{"formula": "Pd2InGe", "sg": "Pmn21", "xc": "DFT (r2SCAN)", "unit cell volume (8 atoms) [Å³]": 140.7}